Calculated properties

crystal & space group & case & functional & remark & result \\
\hline
Cr₄CuSe₈V & F4̄3m & - & r2SCAN & - & energy span of the magnon dispersion 202 meV \\
Bi₄S₅Se & C2/m & - & r²SCAN + SOC & The undoped crystal's own electrons and holes change the coefficient by 10 μV/K or more up to 10¹⁸ per cm³ at 300 K, up to 10²⁰ at 600 K and up to 10²⁰ at 900 K, and the second set's often at heavier doping and lower temperature too. Those values, of which some even have their sign reversed, hang on the gap, and on giving electrons and holes the same relaxation time. r2SCAN usually makes a gap too narrow. HSE06 gives these bands a gap of 0.44 eV & intrinsic Seebeck coefficient at 300 K -348 uV/K; intrinsic Seebeck coefficient at 600 K -207 uV/K; intrinsic Seebeck coefficient at 900 K -162 uV/K \\
CsGaS₃Yb & Cmcm & - & r²SCAN+rVV10 & - & magnetic moment 0.02 μB/atom \\
Se₄SnZr & Imm2 & T = 600 K & r²SCAN+rVV10 & - & lattice contribution to the thermal conductivity along a within one grain of size 100 nm 1.9 W/m·K; b-axis lattice thermal conductivity of a single 100 nm grain 1.2 W/m·K; grain-interior phonon thermal conductivity parallel to c at 100 nm grain size 0.32 W/m·K \\